DFT results

crystal & symmetry & case & method & result \\
\hline
C4H4B2N20 & P-1 & - & r²SCAN+rVV10 shifted to the HSE06 gap & n(589 nm) at 37° from the b axis 1.84; index of refraction at 589 nm approximately perpendicular to the bc-plane 1.96; index of refraction at 589 nm for light polarized 13° from the c-axis 2.02 \\
TiMn3 & C2/m & - & DFT (r2SCAN) & magnetic moment 0.0 μB/atom \\
Cu3GeS4 & I-42m & - & DFT (r2SCAN) & magnitude of CQ(S) 20.7 MHz; highest-frequency S NQR line 10.3 MHz \\
Sc2BiSe & R-3m & - & hybrid DFT (HSE06) & lowest zone-centre optic mode frequency (negative when imaginary) 121.0 1/cm \\
BaPdCr2O8 & P-3 & - & DFT (r2SCAN) & band-gap shift per unit pressure -138 meV/GPa; calculated band gap volume deformation potential 3.66 eV; calculated volume deformation potential of the minimum direct band gap 3.86 eV; normalized volume derivative of the magnetic moment, (V/M)(dM/dV) 0.04; modulus of hydrostatic compression 26.5 GPa \\
Ni5Ge & P2/m & - & DFT (r2SCAN) & spin polarization P close to the Fermi level -50.21 %; largest normal-mode wavenumber at the simulation cell's Brillouin-zone center 299.8 1/cm; highest spin magnetic moment among all atomic sites 0.532 μ_B \\
NiSbAs & Pmn21 & point defect Sb(Ni)×, 24-atom supercell & hybrid DFT (HSE06) & density of states N(E) averaged over approximately EF ± 0.4 eV 0.285 states/eV per atom \\
(100) BaIn2Te4 surface & I422 & slab thickness = 4.2 Å & DFT-PBEsol & VBM depth below vacuum 5.4 eV \\
Li2Ca2Sn2Te5 & P-3m1 & point defect H(i) & the study of a defect (r²SCAN, against HSE06's band edges) & ΔHf of the defect at EF = E_VBM + Eg/2 in its most favorable growth limit 1.70 eV \\
CuFe5O8 & F-43m & - & r²SCAN+U & Vzz at the Cu nucleus 0.00 ×10²¹ V/m² \\
(001) KGaH2 surface & Cmcm & slab thickness = 4.5 Å & hybrid DFT (HSE06) & calculated minimum direct band gap 2.126 eV \\
Ba2TaO5 & Pnma & - & DFT (r2SCAN) & elastic modulus c44 44.8 GPa; elastic modulus c55 36.2 GPa; elastic modulus c66 36.8 GPa \\